{"formula": "Ga2Al2SbAs3", "sg": "Fmm2", "case": "+1.8% shear strain between [001] and [010]", "xc": "WC", "CBM effective mass [m₀]": 0.13}
{"formula": "In2AlSb3", "sg": "P3m1, No. 156", "xc": "r2SCAN meta-GGA", "V/N [Å³ per atom]": 33.2}
{"formula": "LiYCdTe3", "sg": "R3m, No. 160", "xc": "r2SCAN+rVV10", "magnetic moment per atom [μB per atom]": 0.00}
{"formula": "Ni4AlSi", "sg": "Pmn21, No. 31", "xc": "r2SCAN meta-GGA", "theoretical density [g/cm³]": 7.37, "energy relative to the most stable decomposition products [meV atom⁻¹]": 6, "energy of cohesion [eV/atom]": 5.00, "DOS at EF [per eV per atom]": 0.33}
{"formula": "KGdPd4", "sg": "F-43m", "xc": "r2SCAN meta-GGA", "theoretical density [g/cm³]": 8.99, "energy of cohesion [eV/atom]": 4.00, "DOS at EF [per eV per atom]": 0.44}
{"formula": "KMnNO4", "sg": "R-3, No. 148", "xc": "r2SCAN+U", "magnetic moment per atom [μB per atom]": 0.00}
{"formula": "RbNbSe2S", "sg": "Cmc21, No. 36", "xc": "r2SCAN+rVV10", "theoretical density [g/cm³]": 4.45, "energy of cohesion [eV/atom]": 4.39, "DOS at EF [per eV per atom]": 0.12}
{"formula": "NbRu2Ir", "sg": "P4/mmm, No. 123", "xc": "GGA-PBEsol", "phonon-limited basal-plane resistivity at 300 K [μΩ cm]": 10.54, "c-axis electron-phonon resistivity at 300 K [μΩ cm]": 10.06, "total EPC strength λ": 0.554, "300 K electron mean free path [nm]": 7.110}
{"formula": "(AsI3)(PI3)", "sg": "P3, No. 143", "xc": "r2SCAN+rVV10", "V/N [Å³ per atom]": 40.0}
{"formula": "ordered Sn0.75Ge0.25Te0.25S0.75", "sg": "Pmn21, No. 31", "xc": "r2SCAN meta-GGA", "heat of formation [eV/atom]": -0.36}
{"formula": "Be2C", "sg": "Fm-3m", "case": "at 20 GPa", "xc": "HSE06 hybrid DFT", "calculated band gap [eV]": 2.00}
{"formula": "MnFeSe2", "sg": "Pccm", "xc": "r2SCAN+rVV10", "maximum magnetic moment on an individual atom [μ_B]": 4.05, "volume magnetization μ0M [T]": 0.00, "ferromagnetic stabilization energy relative to the lowest competing magnetic order [meV per magnetic atom]": -319}
{"formula": "H3P2O2Cl3", "sg": "Cm, No. 8", "xc": "r2SCAN+D4", "magnetic moment per atom [μB per atom]": 0.00}
{"formula": "Tl2AgGaF6", "sg": "Fm-3m, No. 225", "xc": "HSE06 hybrid DFT", "calculated minimum direct energy gap [eV]": 4.57}
{"formula": "UTeO6", "sg": "P21/c, No. 14", "xc": "HSE06+D3", "calculated minimum direct energy gap [eV]": 4.52, "theoretical density [g/cm³]": 6.12, "energy relative to the most stable decomposition products [meV atom⁻¹]": 101}
{"formula": "Be2W2BN5", "sg": "R3m, No. 160", "xc": "HSE06 hybrid DFT", "calculated band gap [eV]": 2.20}
{"formula": "SmSI", "sg": "R-3m", "xc": "r2SCAN meta-GGA", "CBM effective mass [m₀]": 1.43}
{"formula": "ordered Cd0.5Hg0.5Se0.5Te0.5", "sg": "R3m, No. 160", "xc": "PET-OMAD-S (machine-learned potential)", "softest optical mode frequency at q = 0 (negative if unstable) [cm⁻¹]": 18.22}
{"formula": "InGaO3", "sg": "R3c, No. 161", "xc": "PBE0", "calculated minimum direct energy gap [eV]": 3.839, "expt.": "InGaO3 (β-Ga2O3 type, C2/m): band gap 3.3 eV (approximate)"}
{"formula": "Mg3Co(CN)3", "sg": "P63/m", "xc": "r2SCAN meta-GGA", "V/N [Å³ per atom]": 12.0}
{"formula": "LiAg2Al", "sg": "Fm-3m", "xc": "GGA-PBEsol", "C44 [GPa]": 63.59, "Poisson's ratio (Voigt–Reuss–Hill average)": 0.311, "polycrystalline longitudinal sound velocity [km s⁻¹]": 4.483, "polycrystalline transverse sound velocity [km s⁻¹]": 2.349, "elastic-constant Debye temperature TD [K]": 316.1}
{"formula": "zinc germanium nitride (ZnGeN2)", "sg": "R-3m, No. 166", "xc": "GGA-PBE", "heat of formation [eV/atom]": 0.25}
{"formula": "D019 Mg3Sn", "case": "neutral Mg interstitial (Mg_i), 24-atom supercell", "xc": "rSCAN", "DOS near EF (about ±0.4 eV) [states/eV per atom]": 0.337}
{"formula": "BaCaCu8", "sg": "P6/mmm", "xc": "r2SCAN meta-GGA", "theoretical density [g/cm³]": 6.08, "energy of cohesion [eV/atom]": 3.53, "DOS at EF [per eV per atom]": 0.376}